DFT results

Within r2SCAN with HSE06 band edges, N on O's site in Hg2P2O7·2H2O in P-1 (site 2i at 0.12 0.17 0.56) is found to have a trap level E_t − E_v (+/−) of 1.95 eV and a trap depth E_c − E_t (+/−) of 1.82 eV.
Within DD-RSH-CAM, Mg on Ga's site in Ga2SiS in I-42d is found to have a trap level E_t − E_v (+/0) of 0.36 eV, a trap depth E_c − E_t (+/0) of 1.77 eV, a trap level E_t − E_v (0/−) of 0.81 eV and a trap depth E_c − E_t (0/−) of 1.32 eV.